Crystal	Symmetry	Case	Method	Remark	Result	expt.
ZrMoWO<sub>8</sub>	Cm	at p = 6 GPa	G0W0+BSE	-	binding energy E<sub>b</sub> of the lowest-energy direct exciton 0.950 eV; spectral position of the lowest-energy bright exciton 4.047 eV; n(589 nm) with excitonic effects 2.331	-
Rb2Se2	P-62m	-	r2SCAN+rVV10	-	highest lattice vibrational frequency 272 1/cm; centroid of the phonon DOS 91 1/cm; Θ<sub>D</sub> from the first moment of the phonon DOS 174 K; largest phonon band gap 120 1/cm; ZPE 16.9 meV per atom; gravimetric heat capacity at constant volume (298 K) 0.297 kJ/(kg K)	-
Fe<sub>3</sub>Pt	R-3m	-	DFT-r2SCAN	-	Fermi-level density of states 0.51 per eV per atom	-
CsMnS2	C2/m	-	r2SCAN+rVV10	-	calculated lowest direct bandgap 0.63 eV	-
Cu<sub>2</sub>CdGeTe<sub>3</sub>S	Cm	holes	r2SCAN with spin–orbit coupling	The undoped crystal's own electrons and holes change the coefficient by 10 μV/K or more up to 10¹⁸ per cm³ at 300 K, up to 10¹⁹ at 600 K and up to 10²⁰ at 900 K, and the second set's often at heavier doping and lower temperature too. Those values, of which some even have their sign reversed, hang on the gap, and on giving electrons and holes the same relaxation time. r2SCAN usually makes a gap too narrow. HSE06 gives these bands a gap of 0.66 eV	maximum PF/τ at room temperature 7.5 ×10¹⁰ W/(m K² s); maximum PF/τ at 600 K 27 ×10¹⁰ W/(m K² s); maximum PF/τ at 900 K 49 ×10¹⁰ W/(m K² s)	-
PtNi<sub>7</sub>	P-6m2	(0001) biaxial strain, ε = -2.4%	DFT-r2SCAN	-	near-Fermi-level density of states (DOS, window half-width ≈ 0.2 eV) 1.301 states/eV per atom; spin polarization near E<sub>F</sub> -77.24 %; max. atomic spin moment m<sub>s</sub> 0.792 μ_B; total energy per atom referenced to zero strain 17.37 meV per atom; mean biaxial stress (tension positive) -11.54 GPa	-
Ba4MgSn	P4/mmm	-	SCAN+rVV10	-	near-Fermi-level density of states (DOS, window half-width ≈ 0.2 eV) 0.709 states/eV per atom	-
Rb<sub>2</sub>NaCeF<sub>8</sub>	I-4m2	-	DFT-HSE06	-	calculated band gap E<sub>g</sub> 0.39 eV	-
Li<sub>6</sub>Zr<sub>6</sub>HCl<sub>18</sub>	P1	-	DFT-r2SCAN	-	density of states effective mass for electrons 5.2 m_0; effective density of states for electrons at room temperature 2.9e+20 cm⁻³; separation between the lowest conduction band and the next one of the same spin 0.67 eV; spin splitting between the conduction band edges 0.62 eV; hole effective mass 40 m_0; density-of-states mass m<sub>d</sub>* for holes 13 m_0	-
K3Na(SO3)2	P-3m1	-	DFT-r2SCAN	-	m* of holes parallel to the (001) plane 8.8 m_0; c-axis hole effective mass 44 m_0	-
Y<sub>3</sub>BiS<sub>6</sub>	P2<sub>1</sub>/m	temperature: 300	Boltzmann equation in the hybrid HSE06	-	average lattice thermal conductivity at room temperature from the Boltzmann transport equation (HSE06) 1.81 W/m·K; κ<sub>L</sub> along the lowest-κ<sub>L</sub> direction (HSE06, 300 K) 1.28 W/m·K; κ<sub>L</sub>,max/κ<sub>L</sub>,min at room temperature (HSE06, BTE) 2.17; mean frequency-normalised phonon linewidth at room temperature from HSE06 Boltzmann transport 2.39 %; relative coherence contribution to the lattice thermal conductivity at room temperature (BTE, HSE06) 15.77 %	-
C<sub>4</sub>H<sub>7</sub>ClN<sub>2</sub>Na<sub>2</sub>O<sub>4</sub>S	Imma	-	r2SCAN+rVV10	-	Cl-projected mean phonon frequency 152 1/cm	-
Ba<sub>5</sub>Ti<sub>2</sub>Tc<sub>2</sub>O<sub>13</sub>	Cmcm	-	DFT-r2SCAN	-	formation enthalpy -2.92 eV per atom	-
P63/mmc V2AlC(0001) on P63/m Si3N4(0001)	-	-	r2SCAN+rVV10 with HSE06 band edges	this method failed a lab check: a barrier's change between two metals on one substrate	φ<sub>Bn</sub> 3.61 eV; φ<sub>Bp</sub> 2.18 eV	-
K2AcLaSe4	P2/m	-	DFT-PBEsol	-	low-frequency dielectric constant 12.4	-
Na<sub>14</sub>Ba<sub>14</sub>CaN<sub>6</sub>	Fm-3m	-	DFT-r2SCAN	metallic, and in good metals electrons carry most of the heat	ratio of bulk to shear moduli (K/G) 1.71; longitudinal sound velocity v<sub>L</sub> 2.22 km/s; shear wave velocity 1.27 km/s; average sound velocity 1.42 km/s; Debye temp. 122 K; minimum lattice thermal conductivity 0.22 W/m·K	-
Rb2TiPoSe2	C2/m	-	r2SCAN+rVV10	-	4p orbital population per Rb atom (occupied states) 6.0; rubidium 4p band centre (filled states only, valence band top at zero) -10.78 eV; 3d orbital population per Ti atom (occupied states) 2.7; titanium 3d band centre (filled states only, valence band top at zero) -1.90 eV; 6p orbital population per Po atom (occupied states) 4.8; polonium 6p band centre (filled states only, valence band top at zero) -0.86 eV	-
CuAlSnSe<sub>4</sub>	Imma	-	DFT-r2SCAN	-	density of states effective mass for electrons 0.20 m_0; effective density of states for electrons at room temperature 2.2e+18 cm⁻³; energy separation between the two lowest conduction bands 0.04 eV; hole effective mass 0.67 m_0; density-of-states mass m<sub>d</sub>* for holes 4.2 m_0; hole effective density of states (Nv) at room temperature 2.2e+20 cm⁻³	-
SrSi<sub>7</sub>P<sub>10</sub>	P1	self-trapped electron	DFT-r2SCAN	no self-trapped carrier was found	E<sub>ST</sub> 0.00 eV	-
Y4Cu2ZnAl	R-3m	-	DFT-r2SCAN	-	λ<sub>dip</sub> (reflectance) 420 nm; R<sub>min</sub> at the reflectivity dip 41 %	-
Na<sub>3</sub>Tl<sub>3</sub>PdO<sub>8</sub>	R-3m	-	DFT-r2SCAN	-	hull distance 0.0 meV per atom; cohesive energy of the solid 3.52 eV per atom; crystal density 7.36 g/cm3; DFT+SOC formation energy -1.081 eV per atom	-
FeSi2	Cmce	C on Si's site, site 16g at 0.13 0.04 0.73	r2SCAN with HSE06 band edges	-	charge-state transition level (+1/0) referenced to the VBM 0.39 eV; charge-state transition level (+1/0) under the CBM 1.21 eV	-
Al2SiCN2	Cmc21	temperature: 300, grain: 20	DFT-HSE06	-	c-axis lattice thermal conductivity at room temperature from the Boltzmann transport equation with HSE06 214.95 W/m·K	-
BaAu<sub>2</sub>SnTe<sub>3</sub>Se	P1	-	DFT-PBEsol	-	mean atomic volume 31.7 Å3/atom	-
Li<sub>2</sub>BaSrSb<sub>2</sub>	P-3m1	(11-20) facet, film 9.7 angstroms in thickness	HISS	doubtful: it includes the strain energy of another functional's geometry	γ<sub>surf</sub> 0.61 J m⁻²	-
CsRbAgCl<sub>3</sub>	P2<sub>1</sub>/m	-	r2SCAN with spin–orbit coupling	-	spin splitting ΔE<sub>VB</sub> 0.00 meV; spin-splitting coefficient α<sub>VB</sub> 0.00 eV Å; magnitude of the conduction-band spin splitting 0.00 meV; conduction band spin splitting parameter α<sub>c</sub> 0.00 eV Å	-
eta-AuSn<sub>4</sub>	Ccce	-	DFT-PBEsol	-	formation enthalpy -0.13 eV per atom	AuSn4 (phase not stated): formation enthalpy -9.25 kcal/mol (298.15 K)
AlGaAs<sub>2</sub>(110) with an Au<sub>5</sub>Sn overlayer	-	-	DFT-r2SCAN	-	interfacial energy per unit area (γ<sub>int</sub>) 0.47 J m⁻²	-
ordered TiGe<sub>0.75</sub>Si<sub>0.25</sub>	P2<sub>1</sub>/m	temp. 300 K	DFT-r2SCAN	-	cubic force at classical thermal amplitudes (% of harmonic) 14; % of heat-carrying phonon scattering from 4ph processes 3; tunnelling contribution as a percentage of thermal conductivity 3	-
RbAuI<sub>2</sub>Cl<sub>2</sub>	P2<sub>1</sub>/c	-	r2SCAN+rVV10	-	first-neighbor distance r(Au–Cl) 2.31 Å; first-neighbor distance r(Au–I) 2.64 Å; first-neighbor distance r(Rb–Cl) 3.36 Å	-
LaMg<sub>8</sub>Ag<sub>4</sub>	I4/mmm	-	DFT-r2SCAN	-	width of the energy range where the principal components of Re ε differ in sign 0.00 eV; mean interband ε″ (800–2500 nm) 47	-
BaCaV2O7	Pnma	-	DFT-r2SCAN	-	CBM effective mass 4.70 m_0	-